{"formula": "SrNb₄O₁₁", "sg": "P6₃22", "xc": "r²SCAN + SOC", "valence spin splitting [meV]": 0.00, "conduction spin splitting [meV]": 57}
{"formula": "4H SiC (101̄0)/tetragonal MgF₂ (110)", "xc": "r²SCAN+rVV10", "work of separation [J/m²]": 0.65, "shortest distance across [Å]": 1.72, "interface dipole [eV]": 0.60}
{"formula": "HfH2S", "sg": "R3m", "case": "at 300 K", "xc": "r2SCAN", "lattice thermal conductivity [W/(m K)]": 31, "isotopically pure lattice thermal conductivity [W/(m K)]": 32, "lattice thermal conductivity in 100 nm grains [W/(m K)]": 15, "lattice thermal diffusivity [mm²/s]": 15, "isochoric heat capacity [MJ/(m³ K)]": 2.05, "heat capacity weighted anharmonic linewidth percent of frequency": 1.1}
{"formula": "Sc8O7", "sg": "Fm-3m", "case": "spin-orbit: if heavy", "xc": "linear response in r²SCAN", "electron-phonon coupling λ": 1.48}
{"formula": "Ba₂AgZn₂", "sg": "Amm2", "xc": "r2SCAN", "interband ε2 (0.5 eV)": 57, "interband ε2 (0.75 eV)": 46, "interband ε2 (1 eV)": 34, "interband ε2 (1.25 eV)": 24, "interband ε2 (1.5 eV)": 16, "interband ε2 (2 eV)": 13}
{"formula": "Sc₂PdSi₂", "sg": "C2/m", "case": "+2.4% uniaxial deformation along [001]", "xc": "PET-OMAD-S (machine-learned potential)", "energy relative to the unstrained cell [meV/atom]": 4.327, "uniaxial stress, positive in tension [GPa]": 3.354}
{"formula": "SrNiP", "sg": "P6̄m2", "case": "constrained to the SrPtP lattice", "xc": "r2SCAN", "lowest optical phonon at the zone centre (negative if imaginary) [cm⁻¹]": 112.7}
{"formula": "Fe(N₂H₄)(PO₄)", "sg": "Pccn", "xc": "HSE06", "theoretical least direct gap [eV]": 3.41}
{"formula": "Mg₂Pd₇Sb₂", "sg": "Imm2", "xc": "r2SCAN", "field gradient Vzz (Sb) [×10²¹ V/m²]": 4.57, "field gradient's asymmetry (Sb)": 0.72, "quadrupole coupling size (Sb) [MHz]": 60.0, "highest NQR line (Sb) [MHz]": 16.6}
{"formula": "CsClF₆", "sg": "R3̄m", "case": "-1% uniaxial deformation along [112̄0]", "xc": "r2SCAN", "remark": "doubtful: two programs disagree under PBEsol", "volume [Å³ per atom]": 17.9}
{"formula": "alpha-boron suboxide", "case": "small electron polaron", "xc": "r2SCAN", "remark": "no self-trapped carrier was found", "trapping energy [eV]": 0.00}
{"formula": "K₃Cd₂ZnF₉", "sg": "P3̄m1", "xc": "r2SCAN", "field gradient Vzz (Cd) [×10²¹ V/m²]": -0.43, "field gradient's asymmetry (Cd)": 0.00, "field gradient Vzz (Zn) [×10²¹ V/m²]": 0.28, "field gradient's asymmetry (Zn)": 0.00, "quadrupole coupling size (Zn) [MHz]": 0.823, "highest NQR line (Zn) [MHz]": 0.247}
{"formula": "anatase titanium dioxide", "sg": "I4₁/amd", "case": "Moᵢ center", "xc": "r²SCAN with HSE06 band edges", "remark": "further charges may be stable", "transition level above valence band (+3/+2) [eV]": 3.00, "transition level below conduction band (+3/+2) [eV]": 0.64}
{"formula": "α-tungsten carbide", "case": "+6.75% shear deformation between [0001] and [112̄0]", "xc": "r2SCAN", "lowest optical phonon at the zone centre (negative if imaginary) [cm⁻¹]": 493.1}
{"formula": "WRuIr₂", "sg": "Cmcm", "xc": "r2SCAN", "interband ε2 (3 eV)": 38, "interband ε2 (5 eV)": 15}
{"formula": "Y2MgIr2", "sg": "Immm", "xc": "r2SCAN", "shear modulus [GPa]": 37.9, "Young's modulus [GPa]": 102, "Poisson ratio": 0.34, "density [g/cm³]": 9.33, "hydrostatic bulk modulus [GPa]": 106, "universal anisotropy index": 0.72}
{"formula": "Na₃FeO₃", "sg": "Cc", "xc": "r2SCAN", "mean field temperature [K]": 680, "Curie Weiss temperature [K]": -665, "magnon bandwidth [meV]": 74}
{"formula": "NaLuO₂", "sg": "R3̄m", "case": "temperature: 300", "xc": "HSE06", "lattice thermal conductivity along c at 300 K by the Boltzmann equation in HSE06 [W/(m K)]": 4.34}
{"formula": "CsCuHfSe₂S", "sg": "Cmcm", "xc": "r²SCAN+rVV10", "quadrupole coupling size (Cu) [MHz]": 11.1, "highest NQR line (Cu) [MHz]": 5.85, "field gradient Vzz (Hf) [×10²¹ V/m²]": -4.04, "field gradient's asymmetry (Hf)": 0.88, "quadrupole coupling size (Hf) [MHz]": 329, "highest NQR line (Hf) [MHz]": 64.7}
{"formula": "Ta₆VFe", "sg": "Pmmm", "xc": "r2SCAN", "density of states within about 0.4 eV of the Fermi level [states/eV per atom]": 1.014, "spin polarisation near the Fermi level [%]": -6.55, "largest spin moment on one atom [μB]": 1.407, "energy relative to the I4/mmm order [meV/atom]": -23.50}
{"formula": "GdAsO4", "sg": "I41/amd", "xc": "PBEsol+U+SOC", "net moment [μB per atom]": 1.16}
{"formula": "cubic BaS (100)/X₁-La₂SiO₅ (010)", "xc": "r²SCAN+rVV10", "work of separation [J/m²]": 0.627, "shortest distance across [Å]": 2.63, "interface dipole [eV]": -0.286}
{"formula": "Zr₂VS₂Se₄", "sg": "P3m1", "xc": "rVV10", "density of states within about 0.2 eV of the Fermi level [states/eV per atom]": 0.327, "spin polarisation near the Fermi level [%]": 65.22, "shear modulus (Hill average) [GPa]": 21.46, "Young's modulus (Hill average) [GPa]": 54.05, "elastic constant C11 [GPa]": 102.9, "elastic constant C12 [GPa]": 30.63}
{"formula": "La₄PtGa₃", "sg": "Pmm2", "xc": "r2SCAN", "nearest neighbours (Ga–Ga) [Å]": 2.67, "nearest neighbours (Pt–Ga) [Å]": 2.67, "nearest neighbours (La–Pt) [Å]": 3.00, "nearest neighbours (La–Ga) [Å]": 3.17}
{"formula": "ZrV2B6", "sg": "P6/mmm", "xc": "r2SCAN", "states at the Fermi level [per eV per atom]": 0.40}
{"formula": "Ba₅OSe₄", "sg": "I4", "xc": "r²SCAN and r²SCAN+rVV10", "largest Pockels coefficient [pm/V]": 7.06, "largest n3r [pm/V]": 72.2, "largest n3r over the permittivity along the field [pm/V]": 2.24}
{"formula": "RhPd₈Pt₂", "sg": "C2/m", "xc": "r²SCAN + SOC", "magnetic anisotropy constant [MJ/m³]": 1.70, "magnetic anisotropy energy [meV per magnetic atom]": 1.7, "magnetic hardness parameter": 3.65, "bound on the energy product [kJ/m³]": 32, "spin magnetisation [T]": 0.40}
{"formula": "Al₂AsP", "sg": "I4̄2d", "case": "hole transport", "xc": "r²SCAN + SOC", "Seebeck coefficient at 300 K (doping 1e+18 per cm³) [μV/K]": 536, "Seebeck coefficient at 300 K (doping 1e+19 per cm³) [μV/K]": 342, "Seebeck coefficient at 300 K (doping 1e+20 per cm³) [μV/K]": 171, "Seebeck coefficient at 300 K (doping 1e+21 per cm³) [μV/K]": 61}
{"formula": "CrGa", "sg": "Cmcm", "xc": "PBEsol+DMFT", "largest lasting moment of a d shell in the paramagnet [μB]": 1.351, "largest instantaneous moment of a d shell [μB]": 2.456, "mass enhancement of the quasiparticles": 2.646}
{"formula": "SrScCmO₄", "sg": "Cmc2₁", "xc": "r2SCAN", "sizes of spin moments (with spin-orbit coupling, Cm) [μB]": 6.10}
{"formula": "Zr₂CuN", "sg": "P6₃/mmc", "case": "(112̄0) surface plane", "xc": "r2SCAN", "surface energy [J/m²]": 1.54}
{"formula": "Pb₂Bi₂STe₄", "sg": "R3m", "xc": "LDA", "volume [Å³ per atom]": 31.7}